First-principles data

compound  symmetry  method  unit cell volume [Å³]  number of atoms in the cell  volume per atom [Å³]
titanium selenide (TiSe5)  Cmcm, No. 63  vdW-DF3-opt2  575.8  24  23.99